{"formula": "BaSrNb2O6", "sg": "P4/mmm", "case": "element: O", "xc": "r2SCAN, with a core hole", "average O 1s binding energy (core-hole method) [eV]": 531.04, "maximum O 1s BE difference between sites [eV]": 0.13}